Computed values

* orthorhombic Mn5Rh6Sb (Immm): r2SCAN meta-GGA Drude plasma frequency 3.55 eV, Fermi velocity vF (rms) 3.80 ×10⁵ m/s, bulk resistivity × electron mean free path 16.6 ×10⁻¹⁶ Ω m², lowest Drude plasma frequency 3.03 eV, maximum Drude plasma frequency 3.84 eV, resistivity–mean free path product along the best axis 14.9 ×10⁻¹⁶ Ω m²
* tetragonal Au8In (I4/mmm): r2SCAN meta-GGA Drude plasma frequency 7.53 eV, Fermi velocity vF (rms) 11.5 ×10⁵ m/s, bulk resistivity × electron mean free path 10.4 ×10⁻¹⁶ Ω m², lowest Drude plasma frequency 7.38 eV, maximum Drude plasma frequency 7.81 eV, resistivity–mean free path product along the best axis 9.71 ×10⁻¹⁶ Ω m²
* trigonal SrScIrO6 (P312): r2SCAN meta-GGA Drude plasma frequency 0.91 eV, Fermi velocity vF (rms) 0.95 ×10⁵ m/s, bulk resistivity × electron mean free path 62.1 ×10⁻¹⁶ Ω m², lowest Drude plasma frequency 0.66 eV, maximum Drude plasma frequency 1.26 eV, resistivity–mean free path product along the best axis 33.7 ×10⁻¹⁶ Ω m²
* orthorhombic Sr2AuSi (Amm2): r2SCAN meta-GGA Drude plasma frequency 2.81 eV, Fermi velocity vF (rms) 4.23 ×10⁵ m/s, bulk resistivity × electron mean free path 28.7 ×10⁻¹⁶ Ω m², lowest Drude plasma frequency 1.70 eV, maximum Drude plasma frequency 3.62 eV, resistivity–mean free path product along the best axis 19.1 ×10⁻¹⁶ Ω m²